{"formula": "Ca2FeSbO6", "sg": "I4/m", "xc": "r2SCAN+U shifted to the HSE06 gap", "refractive index at 589 nm (E ⊥ c)": 2.05, "index of refraction along c at a wavelength of 589 nm": 2.08}
{"formula": "NaCuO2", "sg": "No. 63", "xc": "r2SCAN+U", "r2SCAN+U phonon thermal conductivity in the a direction at 300 K from Boltzmann transport theory [W/m·K]": 3.80, "b-axis κ_L at 300 K from the phonon BTE with r2SCAN+U [W/m·K]": 4.58, "κ_L along c at 300 K (r2SCAN+U, phonon BTE) [W/m·K]": 16.38, "lattice thermal conductivity along the most conductive direction at 300 K (BTE, r2SCAN+U) [W/m·K]": 16.38, "thermal-conductivity-weighted median phonon mean free path Λ_50 at 300 K (Boltzmann transport, r2SCAN with Hubbard U) [nm]": 9.2, "average lattice thermal conductivity of the isotopically pure crystal at 300 K (BTE, r2SCAN+U) [W/m·K]": 8.32}
{"formula": "Cd2Mn2O7", "sg": "P-1", "xc": "r2SCAN+U", "atomic volume [Å^3/atom]": 12.4}
{"formula": "RaPa2S6", "sg": "P-31m", "xc": "r2SCAN+rVV10", "CBM effective mass [m0]": 7.80}
{"formula": "CrRu6Ga5", "sg": "Immm", "xc": "DFT-r2SCAN", "Bader volume averaged over Cr sites [Å³]": 9.7, "Bader volume averaged over Ru sites [Å³]": 16.3, "Bader volume averaged over Ga sites [Å³]": 10.9}
{"formula": "Ca4Al6O12(SO4)", "sg": "No. 82", "xc": "DFT-r2SCAN", "wavenumber ν̃ of the most intense IR line [1/cm]": 849, "highest infrared intensity among the vibrational modes [km/mol]": 3291, "sum of IR intensities [km/mol]": 16414, "largest ω_LO among the polar modes [1/cm]": 1151}
{"formula": "Ti2RhSi2", "sg": "No. 127", "xc": "DFT-r2SCAN", "CIELAB lightness L*": 77, "CIE 1976 a* coordinate": -1, "yellowness (b*)": -1, "chroma C*": 2}
{"formula": "MnTeO3", "sg": "No. 62", "xc": "r2SCAN+U", "total magnetic moment per atom [Bohr magnetons per atom]": 0.00}
{"formula": "C16H10Fe2N2O5S", "sg": "No. 2", "case": "57Fe Mössbauer spectroscopy", "xc": "r2SCAN+rVV10", "mean IS (rel. to alpha-iron) [mm/s]": -0.18}
{"formula": "KNa2Ag3SbP", "sg": "No. 160", "xc": "DFT-HSE06", "calculated electronic band gap [eV]": 1.02}
{"formula": "PaVI6", "sg": "No. 162", "xc": "r2SCAN+U+rVV10", "CBM effective mass [m0]": 12.00}
{"formula": "Ca3Cu2Zn2As4", "sg": "P-3m1", "xc": "HSE06 + spin-orbit coupling", "conductivity-to-relaxation-time ratio (undoped, a direction, 300 K) [×10¹⁸ per Ω m s]": 2.1e-05, "conductivity-to-relaxation-time ratio (undoped, a direction, 600 K) [×10¹⁸ per Ω m s]": 0.025, "conductivity-to-relaxation-time ratio (undoped, a direction, 900 K) [×10¹⁸ per Ω m s]": 0.36, "intrinsic σ/τ along c at 300 K [×10¹⁸ per Ω m s]": 1.9e-06, "intrinsic σ/τ along c at 600 K [×10¹⁸ per Ω m s]": 0.0026, "intrinsic σ/τ along c at 900 K [×10¹⁸ per Ω m s]": 0.036}